Calculated properties

compound & space group & theory & result \\
\hline
TiNi$_3$Pt & Cm, #8 & PBEsol & unit cell volume 121.9 Å³; number of formula units Z 2; volume per atom 12.19 Å³ \\
Ba$_4$Sc$_3$O$_{10}$ & I4/mmm, #139 & r2SCAN & unit cell volume 524.3 Å³; number of atoms in the cell 34 \\
Y$_2$WO$_6$ & Cmce, #64 & PET-MAD-S 1.6 (machine-learned potential) & unit cell volume (Z = 4) 463.6 Å³ \\
La$_2$MgRh$_3$Si$_4$ & P-4m2, #115 & r2SCAN & unit cell volume (10 atoms) 184.3 Å³ \\
SrAl2Si2 & P-3m1 & PET-OMat-S (machine-learned potential) & unit cell volume (Z = 1) 114.4 Å³ \\
Sr$_4$Bi$_2$O & I4mm, #107 & PBEsol & unit cell volume 431.5 Å³; number of atoms in the cell 14 \\
chromite (FeCr$_2$O$_4$) & - & B3LYP & unit cell volume (Z = 8) 600.9 Å³ \\
roquesite (CuInS$_2$) & - & LAK & unit cell volume 357.1 Å³; number of formula units Z 4 \\
Sc$_4$TiNbIn$_6$ & I4/mmm, #139 & PBEsol & unit cell volume (Z = 2) 489.7 Å³ \\
CsPbCl$_3$ & Pnma, #62 & PET-OMat-S (machine-learned potential) & unit cell volume (20 atoms) 711.0 Å³; volume per atom 35.55 Å³ \\
MgBeC & F-43m, #216 & r²SCAN+D3(BJ) & unit cell volume 117.9 Å³; number of atoms in the cell 12 \\
Cu$_2$CdHfSe$_2$Te$_2$ & Fmm2, #42 & MACE-MPA-0 (machine-learned potential) & unit cell volume (Z = 4) 895.1 Å³; volume per atom 27.97 Å³ \\
MgSnCdZnO$_4$ & Pmmm, #47 & MACE-MPA-0 (machine-learned potential) & unit cell volume 102.1 Å³; number of atoms in the cell 8 \\
SrGa$_2$S$_4$ & Fddd, #70 & r²SCAN0 & unit cell volume (Z = 32) 5268 Å³ \\
SnGe$_4$C & Cm, #8 & PBEsol & unit cell volume 242.3 Å³; number of formula units Z 2 \\
dolerophanite (Cu$_2$O(SO$_4$)) & - & PET-OMATPES (a learned potential that was trained on r²SCAN), at its own relaxed structure and not DFT's & unit cell volume 378.6 Å³; number of formula units Z 4 \\